[r²SCAN+rVV10] RbErO₂(0001) (R3̄m) with a barium telluride (100) (Fm3̄m) overlayer: W_sep = 0.16 J/m2, closest atomic contact across the interface = 3.83 angstrom, dipole potential step across the interface = 1.10 eV
[r²SCAN+rVV10] P6/mmm ZrB2(11-20) on P42/nmc ZrO2(001) (remark: this method failed a lab check: work of separation): W_sep = 2.34 J/m2
[r²SCAN+rVV10] calcium iodide (0001) (P3̄m1) with a lithium telluride (111) (Fm3̄m) overlayer, fit 2: W_sep = 0.172 J/m2, closest atomic contact across the interface = 3.14 angstrom, dipole potential step across the interface = 0.168 eV
[r²SCAN+rVV10] Fm-3m Ag(111) on Pm-3m LaZn(111): W_sep = 2.04 J/m2, closest atomic contact across the interface = 2.56 angstrom, contact potential difference = 1.02 eV
[r²SCAN+rVV10] strontium oxide (100) (Fm3̄m) with a nickel(100) (Fm3̄m) overlayer (remark: this method failed a lab check: work of separation): W_sep = 1.31 J/m2
[r²SCAN+rVV10] P63/mmc AuSn(10-11) on Pm-3n Cr3Si(100): W_sep = 2.92 J/m2, closest atomic contact across the interface = 2.57 angstrom, contact potential difference = 0.295 eV
[r²SCAN+rVV10] sodium arsenide (0001) (P6₃/mmc) with a CdZnTe₂(100) (P4̄m2) [zincblende (110)] overlayer: W_sep = 0.57 J/m2, closest atomic contact across the interface = 2.60 angstrom, dipole potential step across the interface = 1.63 eV
[r²SCAN+rVV10] strontium selenide (100) (Fm3̄m) with a lanthanum oxide (110) (Ia3̄) overlayer: W_sep = 0.620 J/m2, closest atomic contact across the interface = 2.41 angstrom, dipole potential step across the interface = -1.19 eV
[r²SCAN+rVV10] Pm-3m SrTiO3(100) on I-42m Ag2ZnSnS4(001): W_sep = 0.835 J/m2, closest atomic contact across the interface = 2.50 angstrom, dipole potential step across the interface = 0.0295 eV
[r²SCAN+rVV10] tungsten disilicide (001) (I4/mmm) with a titanium monoselenide (101̄0) (P6₃/mmc) overlayer: W_sep = 1.80 J/m2, closest atomic contact across the interface = 2.28 angstrom, contact potential difference = -0.65 eV
[r²SCAN+rVV10] Au(001) on W-ended WC(0001) (tungsten carbide structure): W_sep = 4.14 J/m2, interfacial work of adhesion (bounded above by 2γ of the metal) = 2.79 J/m2, equilibrium contact angle = 0 deg, interface distance d_int = 2.20 angstrom
[r²SCAN+rVV10] P42/mnm GeO2(110) on I-42d ZnGeAs2(101): W_sep = 0.70 J/m2, closest atomic contact across the interface = 1.99 angstrom, dipole potential step across the interface = 1.03 eV
[r²SCAN+rVV10] 6H SiC(0001)B on Pn-3m Cu2O(111): W_sep = 2.55 J/m2, closest atomic contact across the interface = 1.67 angstrom, dipole potential step across the interface = -0.0812 eV
[r²SCAN+rVV10] copper(110) (Fm3̄m) with a NdZn(110) (Pm3̄m) overlayer, fit 2: W_sep = 2.96 J/m2, closest atomic contact across the interface = 2.50 angstrom, contact potential difference = -1.06 eV
[r²SCAN+rVV10] R-3m PdCoO2(01-12) on Ia-3 Gd2O3(110) (remark: this method failed a lab check: work of separation): W_sep = 1.23 J/m2
[r²SCAN+rVV10] rubidium hexachloroplumbate (111) (Fm3̄m) with a titanium(0001) (P6₃/mmc) overlayer (remark: this method failed a lab check: work of separation): W_sep = 2.98 J/m2
[r²SCAN+rVV10] LaCuO₂(011̄2) (R3̄m) with an InGaP₂(001) (P4̄m2) [zincblende (100)] overlayer: W_sep = 0.776 J/m2, closest atomic contact across the interface = 2.01 angstrom, dipole potential step across the interface = 1.40 eV
[r²SCAN+rVV10] TbNiSb(110) (F4̄3m) with a gold(111) (Fm3̄m) overlayer (remark: this method failed a lab check: work of separation): W_sep = 2.22 J/m2
[r²SCAN+rVV10] Mo₃Ga(100) (Pm3̄n) with a HfRu(100) (Pm3̄m) overlayer: W_sep = 4.76 J/m2, closest atomic contact across the interface = 2.42 angstrom, contact potential difference = -0.0313 eV
[r²SCAN+rVV10] cesium hexachloroplatinate (111) (Fm3̄m) with an ytterbium disilicide (112̄0) (P6/mmm) overlayer (remark: this method failed a lab check: work of separation): W_sep = 0.480 J/m2
[r²SCAN+rVV10] neodymium oxysulfide (011̄1) (P3̄m1) with a Ba₃GeO(010) (Pnma) overlayer: W_sep = 0.61 J/m2, closest atomic contact across the interface = 2.34 angstrom, dipole potential step across the interface = -0.66 eV
[r²SCAN+rVV10] P63/mmc Ta2GaC(0001) on R-3m CuInO2(11-20) (remark: this method failed a lab check: work of separation): W_sep = 3.48 J/m2
[r²SCAN+rVV10] TbZn(111) (Pm3̄m) with an AuSn₄(001) (Ccce) overlayer: W_sep = 2.43 J/m2, closest atomic contact across the interface = 2.63 angstrom, contact potential difference = 1.66 eV
[r²SCAN+rVV10] P42/nmc ZrO2(001) on R-3m NaHF2(01-12), fit 2: W_sep = 0.567 J/m2, closest atomic contact across the interface = 2.20 angstrom, dipole potential step across the interface = 1.68 eV
[r²SCAN+rVV10] molybdenum phosphide (101̄0) (P6̄m2) with a ThIr₅(101̄0) (P6/mmm) overlayer: W_sep = 3.80 J/m2, closest atomic contact across the interface = 2.25 angstrom, contact potential difference = -1.97 eV
[r²SCAN+rVV10] CuAl(001) (C2/m) with an indium(101) (I4/mmm) overlayer: W_sep = 2.09 J/m2, closest atomic contact across the interface = 2.58 angstrom, contact potential difference = -0.492 eV
[r²SCAN+rVV10] BaMg₂Bi₂(0001) (P3̄m1) with a lithium chloride (100) (Fm3̄m) overlayer: W_sep = 0.303 J/m2, closest atomic contact across the interface = 2.65 angstrom, dipole potential step across the interface = -0.548 eV
[r²SCAN+rVV10] magnesium silicon arsenide (110) (I4̄2d) with a zinc germanium arsenide (110) (I4̄2d) overlayer: W_sep = 1.71 J/m2, minimum atom–atom separation across the interface = 2.36 angstrom, potential energy step across the interfacial dipole layer = 0.31 eV
[r²SCAN+rVV10] beryllium telluride (110) (F4̄3m) with a tin monosulfide (100) (Pnma) overlayer: W_sep = 0.25 J/m2, closest atomic contact across the interface = 3.68 angstrom, dipole potential step across the interface = -0.02 eV
[r²SCAN+rVV10] barium titanate (110) (P4mm) with a bismuth selenide (0001) (R3̄m) overlayer: W_sep = 0.30 J/m2, closest atomic contact across the interface = 2.73 angstrom, dipole potential step across the interface = 0.04 eV
[r²SCAN+rVV10] Pm-3m KZnF3(100) on I4/mmm Bi2O2Se(103): W_sep = 0.949 J/m2, closest atomic contact across the interface = 2.02 angstrom, dipole potential step across the interface = 1.03 eV
[r²SCAN+rVV10] Im-3m Ta(110) on R-3m CuGaO2(01-12) (remark: this method failed a lab check: work of separation): W_sep = 2.60 J/m2